First-principles data

Task: estimate the DFT-r2SCAN result for Y$_2$Cu$_3$ZnAl$_4$ intermetallic (space group P$\bar{4}$m2, No. 115).
Answer: nearest neighbours (Cu–Al) 2.37 Å, nearest neighbours (Zn–Al) 2.49 Å and nearest neighbours (Y–Al) 3.14 Å

Task: estimate the DFT-r2SCAN result for the potassium palladium platinum oxide K2PdPtO4 (space group Amm2, No. 38).
Answer: nearest neighbours (Pt–O) 1.95 Å, nearest neighbours (Pd–O) 1.98 Å and nearest neighbours (K–O) 2.66 Å

Q: What does r2SCAN+U give for ordered Sr$_{0.5}$Ca$_{3.5}$Mn$_3$TiO$_{11}$ (space group P1, No. 1)?
A: The nearest neighbours (Ti–O) is 1.75 Å, the nearest neighbours (Mn–O) is 1.88 Å, the nearest neighbours (Ca–O) is 2.26 Å and the nearest neighbours (Sr–O) is 2.41 Å.

Task: estimate the r2SCAN+U result for NaCaCeF6 (space group P3).
Answer: nearest neighbours (Na–F) 2.31 Å, nearest neighbours (Ca–F) 2.36 Å and nearest neighbours (Ce–F) 2.39 Å

Task: estimate the DFT-r2SCAN result for double perovskite Sr$_2$CeIrO$_6$.
Answer: nearest neighbours (Ir–O) 1.98 Å, nearest neighbours (Ce–O) 2.20 Å and nearest neighbours (Sr–O) 2.56 Å

Q: What does DFT-r2SCAN give for ordered Sr$_{0.5}$Ca$_{0.5}$Ag (space group Pmma, No. 51)?
A: The nearest neighbours (Ag–Ag) is 2.84 Å, the nearest neighbours (Ca–Ag) is 3.16 Å and the nearest neighbours (Sr–Ag) is 3.30 Å.

Task: estimate the DFT-r2SCAN result for Na$_2$GdF$_6$ (sodium gadolinium fluoride) (space group P321, No. 150).
Answer: nearest neighbours (Gd–F) 2.29 Å and nearest neighbours (Na–F) 2.30 Å

Task: estimate the DFT-r2SCAN result for Ta$_{10}$Nb$_3$ intermetallic (space group P$\bar{1}$, No. 2).
Answer: nearest neighbours (Nb–Nb) 2.82 Å, nearest neighbours (Ta–Nb) 2.84 Å and nearest neighbours (Ta–Ta) 2.84 Å

Q: What does DFT-r2SCAN give for Zr$_4$NiGe (zirconium nickel germanide) (space group I422, No. 97)?
A: The nearest neighbours (Ni–Ge) is 2.71 Å and the nearest neighbours (Zr–Ni) is 2.80 Å.

Task: estimate the DFT-r2SCAN result for K$_3$YSb$_2$O$_6$ (space group P$\bar{3}$m1, No. 164).
Answer: nearest neighbours (Sb–O) 1.93 Å, nearest neighbours (Y–O) 2.26 Å and nearest neighbours (K–O) 2.85 Å

Task: estimate the DFT-r2SCAN result for Hf4CoRh3 (space group I4/mmm).
Answer: nearest neighbours (Hf–Rh) 2.78 Å and nearest neighbours (Hf–Co) 2.79 Å

Q: What does DFT-r2SCAN give for RhPdCu intermetallic (space group P4/nmm, No. 129)?
A: The nearest neighbours (Pd–Cu) is 2.62 Å and the nearest neighbours (Rh–Cu) is 2.62 Å.

Task: estimate the DFT-r2SCAN result for HoWB4 (space group Pbam).
Answer: nearest neighbours (B–B) 1.76 Å, nearest neighbours (W–B) 2.36 Å and nearest neighbours (Ho–B) 2.66 Å

Q: What does DFT-r2SCAN give for Y$_2$ZnAl$_2$ intermetallic (space group Immm, No. 71)?
A: The nearest neighbours (Zn–Al) is 2.55 Å and the nearest neighbours (Y–Al) is 3.14 Å.

Q: What does r2SCAN+U give for Sr2MnAsO6 (space group I4/m)?
A: The nearest neighbours (As–O) is 1.80 Å, the nearest neighbours (Mn–O) is 1.93 Å and the nearest neighbours (Sr–O) is 2.62 Å.

Q: What does DFT-r2SCAN give for ZrPt2Ag (space group P4/mmm)?
A: The nearest neighbours (Pt–Ag) is 2.84 Å and the nearest neighbours (Zr–Pt) is 2.84 Å.